Simulation summary

cubic Sc2O3 [Ia-3], interstitial Mg / r2SCAN with HSE06 band edges (remark: further charges may be stable) / E_ZPL (hole capture, initial charge +1) 4.63 eV / Franck-Condon shift dFC for capture of a hole by a center of charge +1 1.03 eV / average phonon energy for hole capture in charge state +1 62 meV / lower-bound Huang-Rhys factor for capture of a hole by the defect with charge +1 16.6 / crossing-point barrier for nonradiative multiphonon hole capture by the center in charge state +1 3.14 eV / luminescence peak if a centre of charge +1 captures a hole radiatively 3.60 eV